We ran DFT-r2SCAN on a random alloy of Ru0.5Ti0.5 in P63/mmc (remark: The cell didn't keep the structure that is given, since the atoms of one kind of site moved 0.44 Å together, its atoms lie 0.43 Å (rms) from their sites and it was strained by 11%, so its values are those of a distorted form) and found that its volume is 14.8 Å³/atom.
We ran HSE06 + spin-orbit coupling on GaAs0.5Sb0.5/In0.1875Al0.8125As on GaAs0.5Sb0.5(001) and found that its conduction band offset Ec(In0.1875Al0.8125As) − Ec(GaAs0.5Sb0.5) is 0.246 eV, its valence band offset Ev(GaAs0.5Sb0.5) − Ev(In0.1875Al0.8125As) is 0.762 eV, its computed band gap Eg of GaAs0.5Sb0.5 is 0.754 eV and its computed band gap Eg of In0.1875Al0.8125As is 1.761 eV.
When tetragonal Ca2Sc2Bi2S in No. 139 is calculated with r2SCAN+rVV10, the Ca 3d contribution to N(EF) in states per eV per Ca atom is 0.51, the Sc 3d contribution to N(EF) in states per eV per Sc atom is 1.62, the Bi 6s contribution to N(EF) in states per eV per Bi atom is 0.014, the Bi 6p contribution to N(EF) in states per eV per Bi atom is 0.090 and the S 3p contribution to N(EF) in states per eV per S atom is 0.056.
When the trigonal Y2AlF9(0001) surface in No. 164 (top layer a half-occupied layer of F, then Al, from the bulk band edges) is calculated with DFT-r2SCAN, the surface ionization potential (IP) is 11.45 eV.
We ran r2SCAN + spin-orbit coupling on orthorhombic Tl2CuCrS4 in No. 70 and found that its MCA constant is 0.058 MJ/m³, its MCA energy is 0.070 meV per magnetic atom and its μ₀M_spin is 0.06 T.
We ran r2SCAN+rVV10 shifted to the HSE06 gap on monoclinic Cs3NaNp2Te6 in No. 12 and found that its computed optical absorption onset relative to Eg is 0.05 eV, its photon energy at which the direct absorption coefficient reaches 10 μm⁻¹ is 2.06 eV, its α at 589 nm (direct transitions only) is 12 per μm and its ideal PCE at 0.5 μm absorber thickness (direct transitions only) is 27.7 %.
We ran DFT-r2SCAN on Li3Cu4F12 in Im-3 and found that its magnetization M is 0.26 μB/atom.
We ran DFT-r2SCAN on cubic La12Ni6Sb in No. 204 and found that its density of states at the Fermi level is 1.18 per eV per atom.
We ran RPA+ on r2SCAN's orbitals on Ru_{i} migration in ordered zinc blende In0.5Ga0.5As (charge state +2) (remark: At the highest saddle the closed shell isn't the lowest electronic state; If the spin changes on the way, to 2 unpaired electrons, the barrier in r2SCAN could be as low as 0.74 eV; If the spin changes on the way, to 2 unpaired electrons, the barrier in HSE06 could be as low as 0.81 eV; r2SCAN's gap at that k-point is only 0.41 eV in one structure, and the RPA is unsure at small gaps) and found that its hopping barrier within the (0 0 1) plane is 0.96 eV.
When trigonal KLiReBr6 in No. 163 is calculated with r2SCAN+rVV10, the volume is 30.8 Å³/atom.
When Sc2Mg2PtCuZn2 in P-4m2 is calculated with DFT-r2SCAN, the closest Mg–Cu contact distance is 2.79 Å, the closest Mg–Zn contact distance is 2.79 Å, the closest Sc–Pt contact distance is 2.79 Å and the closest Sc–Zn contact distance is 2.79 Å.
We ran DFT-r2SCAN on CaIn2Ge2 in P-3m1 and found that its 11 component of the elastic stiffness tensor in Voigt notation is 107 GPa, its 12 component of the elastic stiffness tensor in Voigt notation is 36.1 GPa, its 13 component of the elastic stiffness tensor in Voigt notation is 26.1 GPa, its 33 component of the elastic stiffness tensor in Voigt notation is 77.3 GPa, its 44 component of the elastic stiffness tensor in Voigt notation is 26.2 GPa and its 14 component of the elastic stiffness tensor in Voigt notation is 0.3 GPa.